DFT results

- La2PtIn3 [P63/mmc, no. 194]: r2SCAN mean net atomic charge of La from Bader analysis 1.19 e, mean net atomic charge of Pt from Bader analysis -1.41 e, mean net atomic charge of In from Bader analysis -0.32 e
- SrNiIn3 [I4mm, no. 107]: r2SCAN real part of the dielectric constant at a wavelength of 633 nm -5.4, Im(ε) at 633 nm 14